1. W₂O₂I₃Br₅ (P1): rVV10 volume of the conventional unit cell (12 atoms) 341.2 Å³
2. CrZnRb₂F₆ (P4/mbm): r2SCAN+U unit cell volume (Z = 2) 289.4 Å³
3. ZrTiN2 (P4/mmm): DFT (PBEsol) cell volume V 42.76 Å³, number of atoms in the cell 4
4. Ba₂GeTe₄ (P2₁/m): r2SCAN-L conventional cell volume 539.0 Å³, number of formula units Z 2
5. Ni₈Ge₃Si (P-6m2): MACE-MPA-0 (machine-learned potential) conventional cell volume 140.0 Å³, number of formula units Z 1
6. CoTaB (P-62m): r2SCAN meta-GGA unit cell volume (9 atoms) 97.83 Å³, volume per atom 10.87 Å³
7. Zr₂PTe₂ (P-3m1): r2SCAN+rVV10 conventional cell volume (5 atoms) 127.8 Å³
8. Pb2HfTiO6 (P4mm): DFT (PBE) unit cell volume (10 atoms) 138.9 Å³
9. Zr₃O (C2/m): r2SCAN meta-GGA volume of the conventional unit cell 286.6 Å³, number of atoms in the cell 16, volume per atom 17.91 Å³
10. Cr₃WTa₄N₄ (Amm2): MACE-MPA-0 (machine-learned potential) unit-cell volume (Z = 2) 273.8 Å³, volume per atom 11.41 Å³
11. Rh₇Hf₄Si₆ (Im-3m): r2SCAN meta-GGA conventional cell volume (34 atoms) 511.0 Å³, volume per atom 15.03 Å³
12. GaB₂P₃ (I-4m2): DFT (PBE) volume of the conventional unit cell (12 atoms) 172.9 Å³, volume per atom 14.41 Å³
13. ScHfGe4 (Pm): r2SCAN meta-GGA cell volume V (Z = 1) 108.3 Å³
14. PdFe₃ (Cmmm): MEAM (force field) (remark: doubtful: it relaxed to a cell whose proportions differ from the given one's by over 8%) unit cell volume (8 atoms) 100.8 Å³, volume per atom 12.61 Å³
15. La2Mn3ZnSi4 (P-4m2): SevenNet-l3i5 (machine-learned potential) unit-cell volume (10 atoms) 176.5 Å³
16. Zn₂KBO₃Br₂ (R32): r2SCAN meta-GGA unit-cell volume (hexagonal axes, 27 atoms) 606.0 Å³
17. Ni₂ZrLiH₆ (P4/mmm): DFT (PBEsol) cell volume V (10 atoms) 72.00 Å³, volume per atom 7.200 Å³
18. PTeS₂ (P1): HSE06+D3(BJ) conventional cell volume (Z = 2) 212.5 Å³
19. Ti2AlC (R-3m): MS2 unit cell volume (hexagonal axes) 166.5 Å³, number of atoms in the cell 12, volume per atom 13.88 Å³
20. CdTe (R3m): vdW-DF3-opt1 unit cell volume (hexagonal axes, Z = 9) 625.8 Å³
21. Ru4NiPt3P4 (P-43m): HSEsol unit cell volume (Z = 1) 162.7 Å³
22. CdBaSe₂ (Pnma): r2SCAN+rVV10 unit cell volume (16 atoms) 473.1 Å³
23. LiLa (Pm-3m): DFT-LDA volume of the conventional unit cell (Z = 1) 52.52 Å³, volume per atom 26.26 Å³
24. Al₄GaBP₆ (Cm): DFT (PBEsol) unit cell volume 450.6 Å³, number of formula units Z 2